Crystal & Space group & Theory & Remark & Result \\
\hline
BaCl & Fm-3m & DFT (PBE) & - & cell volume V (8 atoms) 259.6 Å³; volume per atom 32.45 Å³ \\
Cr3Fe3GeAs2 & No. 189 & DFT (PBE) & - & cell volume V (9 atoms) 117.2 Å³ \\
Cu4CdHgBr8 & No. 38 & DFT (r2SCAN) & - & cell volume V 765.1 Å³; number of atoms in the cell 28 \\
Mg4Rh8AlSi3 & Pm-3m & hybrid DFT (HSE06) & - & cell volume V 210.8 Å³; number of atoms in the cell 16; volume per atom 13.18 Å³ \\
Nb5WC3N3 & P3m1 & DFT (PBEsol) & - & cell volume V 126.6 Å³; number of formula units Z 1 \\
Ir2Cd3 & No. 164 & hybrid DFT (HSE06) & - & cell volume V (5 atoms) 96.43 Å³; volume per atom 19.29 Å³ \\
Y3TlZnAs4 & No. 215 & PET-OMat-S (machine-learned potential) & - & cell volume V (Z = 1) 296.9 Å³ \\
Ni3Pb2Se2 shandite & - & DFT (PBE) & - & cell volume V (hexagonal axes) 410.1 Å³; number of formula units Z 3 \\
GeBiSbTe4 & No. 119 & DFT (PBEsol) & - & cell volume V 440.6 Å³; number of atoms in the cell 14; volume per atom 31.47 Å³ \\
In5Al3P4Sb4 & No. 160 & DFT (PBEsol) & - & cell volume V (hexagonal axes) 1333 Å³; number of formula units Z 3 \\
cubic CsHgCl3 & No. 221 & PET-OMAD-S (machine-learned potential) & - & cell volume V 145.9 Å³; number of atoms in the cell 5 \\
CaPdAu2Ga4 & No. 166 & DFT (r2SCAN) & - & cell volume V (hexagonal axes) 466.3 Å³; number of formula units Z 3 \\
LaVZn2 & No. 123 & DFT (PBEsol) & not the ground state & cell volume V (Z = 1) 75.00 Å³; volume per atom 18.75 Å³ \\
B6Si & No. 166 & PET-OMat-S (machine-learned potential) & - & cell volume V (hexagonal axes) 390.2 Å³; number of atoms in the cell 42 \\
Mg4Hf2Zr2Cu3AgIn4 & No. 35 & PET-OMAD-S (machine-learned potential) & - & cell volume V 602.3 Å³; number of atoms in the cell 32 \\
SnWMoS6 & No. 8 & MACE-MPA-0+D3(BJ) (machine-learned potential) & - & cell volume V (Z = 2) 351.8 Å³ \\
Tutton's salt (NH4)2Co(SO4)2·6H2O & - & r2SCAN+U+rVV10 & - & cell volume V 659.9 Å³; number of atoms in the cell 78 \\
Sn3Ge4SeTe6 & No. 12 & DFT (PBEsol) & - & cell volume V 768.5 Å³; number of formula units Z 2 \\
In2SnO2 & No. 147 & r2SCAN+rVV10 & - & cell volume V 1312 Å³; number of formula units Z 15 \\
Mg3Sc4Rh & P4/mmm & DFT (r2SCAN) & - & cell volume V 173.6 Å³; number of formula units Z 1; volume per atom 21.70 Å³ \\
Mn3WFe2B4 & No. 38 & DFT (PBEsol) & - & cell volume V 180.0 Å³; number of atoms in the cell 20 \\
cubic perovskite YAlO3 & No. 221 & optB88-vdW & - & cell volume V 50.60 Å³; number of formula units Z 1; volume per atom 10.12 Å³ \\
La2AgSi & Fm-3m & r2SCAN+D3(BJ) & - & cell volume V 417.4 Å³; number of atoms in the cell 16 \\
Sr3TiRuO7 & No. 107 & SevenNet-0 (machine-learned potential) & - & cell volume V (24 atoms) 321.1 Å³ \\
Li3LaSb2 & No. 164 & DFT (r2SCAN) & - & cell volume V (6 atoms) 139.5 Å³ \\
Mn2O(SO4) & No. 141 & r2SCAN+U & - & cell volume V 394.9 Å³; number of formula units Z 4 \\
Li & Fm-3m & PET-MAD-S 1.6 (machine-learned potential) & - & cell volume V 83.83 Å³; number of atoms in the cell 4 \\
InAlSb2 & Ima2 & PET-OMat-S (machine-learned potential) & - & cell volume V (32 atoms) 1063 Å³; volume per atom 33.23 Å³ \\
Ni3Cu3Al2 & No. 25 & PET-OMat-S (machine-learned potential) & - & cell volume V (Z = 1) 94.28 Å³ \\
Zr2Ru3NiSi2Ge & No. 38 & BEEF-vdW & - & cell volume V (Z = 2) 277.7 Å³ \\
Cu3Au-type TiIr3 & - & SOGGA & - & cell volume V (Z = 1) 55.87 Å³; volume per atom 13.97 Å³ \\
V6RuPd & Pm-3 & MACE-MPA-0 (machine-learned potential) & - & cell volume V 107.9 Å³; number of formula units Z 1 \\